Computed values

crystal  space group  functional  result
wurtzite InSb  P63mc  PBE  cell volume V (Z = 2) 146.1 Å³
cubic Tl2HfTeO6  Fm-3m, no. 225  r2SCANh  unit cell volume (40 atoms) 533.2 Å³; volume per atom 13.33 Å³
orthorhombic YSeI  Pmmn, no. 59  HSE06+D3  cell volume 217.9 Å³; number of formula units Z 2
hexagonal Ce3CuSiS7  P6_3, no. 173  r²SCAN  unit cell volume (Z = 2) 529.9 Å³
La2Sc5Zr3C2N8  Cm  r²SCAN  unit-cell volume (Z = 2) 538.4 Å³
rhombohedral Sn2Si3C5  R3m, no. 160  PBEsol  conventional cell volume (hexagonal axes, 30 atoms) 375.1 Å³; volume per atom 12.50 Å³
rhombohedral SiGe2C  R3m, no. 160  MACE-MPA-0 (machine-learned potential)  unit cell volume (hexagonal axes) 191.5 Å³; number of atoms in the cell 12
tetragonal La2Hf2O5Se2  I4/mmm, no. 139  MACE-MPA-0 (machine-learned potential)  cell volume V 415.4 Å³; number of atoms in the cell 22
orthorhombic TaNb2Ru9  Cmmm, no. 65  r²SCAN  unit cell volume (Z = 2) 349.2 Å³
tetragonal KRh2Ge2  I4/mmm, no. 139  r²SCAN  volume of the conventional unit cell (10 atoms) 203.7 Å³; volume per atom 20.37 Å³
trigonal BaAt2  P-3m1, no. 164  r2SCAN+D3(BJ)  unit-cell volume (3 atoms) 165.0 Å³
trigonal Pr9In3N2  P-3m1, no. 164  r²SCAN  unit cell volume 395.2 Å³; number of formula units Z 1
IrCo2PtAl4  R-3m  PBEsol  unit-cell volume (hexagonal axes) 304.8 Å³; number of formula units Z 3
cubic Cs2BeTiO4  F-43m, no. 216  r²SCAN  unit cell volume 522.2 Å³; number of atoms in the cell 32
Rb3SbTe3  R3m  MACE-MPA-0 (machine-learned potential)  unit cell volume (hexagonal axes, Z = 3) 950.3 Å³
Zn5OTe4  I-4  SevenNet-0 (machine-learned potential)  volume of the unit cell (20 atoms) 510.6 Å³
tetragonal Nb2TaRu3  P4/mmm, no. 123  PBE  unit-cell volume (Z = 1) 96.09 Å³
tetragonal Pb2HfTiO6  P4mm, no. 99  rSCAN  volume of the conventional unit cell 133.4 Å³; number of atoms in the cell 10; volume per atom 13.34 Å³
monoclinic Y4O2I3Br  Cm, no. 8  r2SCAN+D3(BJ)  unit cell volume (20 atoms) 566.1 Å³
tetragonal InBSb2  P-4m2, no. 115  PBE+D3(BJ)  cell volume V (4 atoms) 103.6 Å³
monoclinic Hf3TiZr8N4  C2/m, no. 12  r²SCAN  volume of the conventional unit cell (32 atoms) 569.5 Å³; volume per atom 17.80 Å³
CaSb2H2F14  P21/c  r²SCAN  unit cell volume 1074 Å³; number of atoms in the cell 76
hexagonal MoNiAs  P-62m, no. 189  r²SCAN  unit cell volume (9 atoms) 120.2 Å³
orthorhombic GdScCu4  Pnnm, no. 58  PBEsol  cell volume V (Z = 4) 388.9 Å³